Formula; Space group; System; Theory; Ruthenium isomer shift referenced to metallic ruthenium [mm/s]; Quadrupole coupling eQV_zz at the Ru site [mm/s]; Main component Vzz of the EFG tensor at Ru [×10²¹ V/m²]; Ru-site field-gradient asymmetry parameter
Sc2Zr3Ru2; C2/m; 99Ru Mössbauer spectrum; r2SCAN; 0.23; -0.33; -4.22; 0.67
Sr6ScRu2O12; C2/m, no. 12; 99Ru Mössbauer parameters; r2SCAN; -0.08; 0.34; 4.41; 0.81
Ti6RuRh5; Immm, no. 71; 99Ru Mössbauer parameters; r2SCAN; 0.03; -0.19; -2.47; 0.22
Ca4RuSn; C2/c, no. 15; 99Ru Mössbauer parameters; r2SCAN; 0.03; -0.08; -1.08; 0.71